Simulation summary

HSE06 run on AlC2Nb4Si in P-6m2, Ge(Si) center, substituted fraction x = 1/4 finished: density of states within about 0.4 eV of the Fermi energy = 0.291 states/eV per atom
LDA run on Sb8Se3 in C2/m, S substituting for Se (3-fold site), 1 in 9 finished: density of states within about 0.4 eV of the Fermi energy = 0.177 states/eV per atom
LDA run on BaMg2AuAg in Fmm2 finished: density of states within about 0.4 eV of the Fermi energy = 0.508 states/eV per atom
PBEsol+SOC run on intermetallic Ag2CuAu9 in C2/m finished: density of states within about 0.4 eV of the Fermi energy = 0.283 states/eV per atom
PBEsol run on InCr3VTe8 (indium chromium vanadium telluride) in R3m finished: density of states within about 0.4 eV of the Fermi energy = 0.373 states/eV per atom, spin polarization near the Fermi level = 58.54 %, highest spin magnetic moment among all atomic sites = 2.922 μB
LDA run on intermetallic Cr2Ru in Fd-3m finished: density of states within about 0.4 eV of the Fermi energy = 0.826 states/eV per atom
r2SCAN run on YCoAl5 in P4/mmm finished: density of states within about 0.4 eV of the Fermi energy = 0.287 states/eV per atom
vdW-DF2 run on intermetallic CaLaPt4 in C2/m finished: density of states within about 0.4 eV of the Fermi energy = 0.595 states/eV per atom